We ran LDA on TiO2 (P42/nmc) and found that its unit cell volume (6 atoms) is 56.05 Å³.
We ran HSEsol on tetragonal Al7GaAg8Te16 (No. 82) and found that its volume of the unit cell is 1904 Å³, its number of formula units Z is 2 and its volume per atom is 29.75 Å³.
We ran r2SCAN on tetragonal Pt5Ta4Ge5 (No. 82) and found that its conventional cell volume is 540.1 Å³, its number of atoms in the cell is 28 and its volume per atom is 19.29 Å³.
When SrMg2As2 (P-3m1) is calculated with PET-OMAD-S (machine-learned potential), the cell volume is 122.8 Å³ and the number of formula units Z is 1.
We ran r2SCAN on tetragonal Mn2La2O3S2 (No. 139) and found that its unit cell volume is 304.0 Å³ and its number of atoms in the cell is 18.
We ran r²SCAN+rVV10 on cubic Pd3LaSe4 (No. 223) and found that its unit cell volume (Z = 2) is 349.9 Å³ and its volume per atom is 21.87 Å³.
When orthorhombic Ag6O2ClBr (No. 65) is calculated with r2SCAN (remark: doubtful), the volume of the conventional unit cell (20 atoms) is 364.4 Å³.
We ran r2SCAN on triclinic thallium(I) tricyanomethanide (TlC4N3) (No. 2) and found that its unit cell volume is 302.7 Å³, its number of formula units Z is 2 and its volume per atom is 18.92 Å³.
When InGa2AlO6 (P-1) is calculated with r²SCAN+rVV10, the volume of the unit cell is 218.0 Å³, the number of atoms in the cell is 20 and the volume per atom is 10.90 Å³.
We ran AM05 on rhombohedral Pb3BaLiB3N6 (No. 166) and found that its volume of the unit cell (hexagonal axes) is 638.0 Å³ and its number of formula units Z is 3.
We ran r²SCAN+rVV10 on monoclinic U2YK3S6 (No. 12) and found that its unit cell volume is 636.2 Å³ and its number of atoms in the cell is 24.
We ran PBEsol on MnAlSi (Pnma) and found that its cell volume is 142.3 Å³ and its number of formula units Z is 4.
When monoclinic BiSbIn6S12 (No. 6) is calculated with r2SCAN, the volume of the conventional unit cell is 480.0 Å³, the number of atoms in the cell is 20 and the volume per atom is 24.00 Å³.
When tetragonal NiCoLaSi2 (No. 119) is calculated with r2SCAN, the cell volume (Z = 2) is 162.9 Å³ and the volume per atom is 16.29 Å³.
When FeCu7 (I4/mmm) is calculated with EAM (force field), the volume of the unit cell (16 atoms) is 189.8 Å³.
When hexagonal iridium monoboride (IrB) (No. 194) is calculated with r2SCAN, the unit cell volume is 41.68 Å³ and the number of formula units Z is 2.
We ran r²SCAN+rVV10 on trigonal BeScAsS (No. 156) and found that its unit-cell volume (4 atoms) is 71.56 Å³.
When tetragonal Ni6CoPd (No. 123) is calculated with MACE-MPA-0 (machine-learned potential), the cell volume V is 92.54 Å³ and the number of formula units Z is 1.
When hexagonal TiYB4 (No. 191) is calculated with r2SCAN, the unit cell volume is 60.96 Å³ and the number of atoms in the cell is 6.
When HfI4 (P2/c) is calculated with rev-vdW-DF2, the conventional cell volume (10 atoms) is 411.7 Å³.
When tetragonal In6TiHfSc4 (No. 139) is calculated with r2SCAN, the unit cell volume is 517.4 Å³, the number of formula units Z is 2 and the volume per atom is 21.56 Å³.
We ran r2SCAN on orthorhombic CdCu2GeSe2S2 (No. 31) and found that its conventional cell volume is 342.6 Å³ and its number of atoms in the cell is 16.
We ran N12 on Y2GaP (C2/m) and found that its unit cell volume is 183.3 Å³ and its number of atoms in the cell is 8.
When Ag2ZnSiS2Se2 (C2) is calculated with PBEsol, the cell volume is 347.1 Å³ and the number of atoms in the cell is 16.